First-principles data

According to EAM (force field), tetragonal CoTa8 (space group #139) has a unit-cell volume (18 atoms) of 311.2 Å³.
According to PET-OMat-S (machine-learned potential), orthorhombic MoPd4W (space group #59) has a unit-cell volume of 181.7 Å³ and a number of atoms in the cell of 12.
At the r²SCAN+rVV10 level, cubic MgRh2Th (space group #225) shows a unit-cell volume (Z = 4) of 303.5 Å³.
At the optB86b-vdW level, cubic AlCoGa (space group #216) shows a unit-cell volume (12 atoms) of 177.4 Å³.
At the DFT-r2SCAN level, rhombohedral Ba2Ge6MgN6O6 (space group #148) shows a unit-cell volume (hexagonal axes) of 927.1 Å³, a number of atoms in the cell of 63 and a volume per atom of 14.72 Å³.
At the DFT-PBE level, rhombohedral Be2NiTm (space group #166) shows a unit-cell volume (hexagonal axes, Z = 9) of 477.4 Å³.
According to SevenNet-l3i5 (machine-learned potential), rhombohedral Al2B3P4Sb (space group #160) has a unit-cell volume (hexagonal axes) of 480.8 Å³ and a number of atoms in the cell of 30.
According to PET-OMat-S (machine-learned potential), CaAuInGa (space group Cmc21) has a unit-cell volume of 358.9 Å³ and a number of atoms in the cell of 16.
According to GFN1-xTB (tight binding), rhombohedral N7NbTi6 (space group #166) has a unit-cell volume (hexagonal axes, Z = 3) of 358.3 Å³.
According to DFT-PBE, SmPd2O4 (space group I41/a) has a unit-cell volume (Z = 4) of 351.7 Å³.
At the DFT-r2SCAN level, Si3Ge5 (space group P-43m) shows a unit-cell volume (8 atoms) of 173.3 Å³ and a volume per atom of 21.67 Å³.
At the DFT (LDA) level, NaNbO3 (space group Pm-3m) shows a unit-cell volume of 61.74 Å³ and a number of formula units Z of 1.
At the DFT-PBEsol level, rhombohedral C2Ge3Pb3 (space group #160) shows a unit-cell volume (hexagonal axes, 24 atoms) of 504.2 Å³ and a volume per atom of 21.01 Å³.
At the r²SCAN+rVV10 level, hexagonal In2S3 (space group #186) shows a unit-cell volume of 225.0 Å³ and a number of formula units Z of 2.
At the DFT-r2SCAN level, tetragonal Ga6Yb (space group #125) shows a unit-cell volume (14 atoms) of 269.9 Å³.
According to DFT-r2SCAN, rhombohedral Al6As5N (space group #146) has a unit-cell volume (hexagonal axes) of 723.1 Å³ and a number of formula units Z of 3.
According to SevenNet-0 (machine-learned potential), tetragonal NbP (space group #109) has a unit-cell volume (Z = 4) of 129.6 Å³.
According to DFT-PBEsol, CoPdNi (space group P3m1) has a unit-cell volume (Z = 1) of 36.00 Å³.
According to r²SCAN+rVV10, tetragonal Ca3SnTe4 (space group #139) has a unit-cell volume (Z = 2) of 513.0 Å³ and a volume per atom of 32.06 Å³.
At the DFT-r2SCAN level, CuBS2 (space group Pna21) shows a unit-cell volume of 225.8 Å³ and a number of formula units Z of 4.
According to DFT-PBE, orthorhombic BCoFe (space group #57) has a unit-cell volume of 106.3 Å³, a number of formula units Z of 4 and a volume per atom of 8.859 Å³.
According to DFT-PBEsol, trigonal B5CSc2Ti2 (space group #164) has a unit-cell volume of 202.4 Å³ and a number of atoms in the cell of 20.
According to PBE+U, orthorhombic CoF8K2V (space group #67) has a unit-cell volume of 735.4 Å³, a number of formula units Z of 4 and a volume per atom of 15.32 Å³.
At the DFT-r2SCAN level, trigonal C6FK2 (space group #164) shows a unit-cell volume of 127.4 Å³ and a number of formula units Z of 1.
At the HSEsol level, RbBiHf2O6 (space group Amm2) shows a unit-cell volume of 280.0 Å³ and a number of atoms in the cell of 20.
At the DFT-PBEsol level, Mg3CdHf4Co6 (space group Pm) shows a unit-cell volume (14 atoms) of 220.8 Å³.
At the DFT-PBE level, fcc Co shows a unit-cell volume (4 atoms) of 43.62 Å³.
At the DFT-r2SCAN level, Sr2Ag3In (space group Cm) shows a unit-cell volume of 319.2 Å³ and a number of formula units Z of 2.
According to optB88-vdW, CaPb2SnTe4 (space group P4/mmm) has a unit-cell volume (Z = 1) of 272.9 Å³.
According to r²SCAN+SOC, rhombohedral AlBi2Ga3P2 (space group #160) has a unit-cell volume (hexagonal axes, 24 atoms) of 622.1 Å³.
According to r²SCANh, triclinic Ag8Ga6GeMnO8S8 (space group #1) has a unit-cell volume (32 atoms) of 599.4 Å³.
According to r²SCAN+rVV10, rhombohedral AsO3Tl (space group #148) has a unit-cell volume (hexagonal axes, Z = 6) of 466.8 Å³.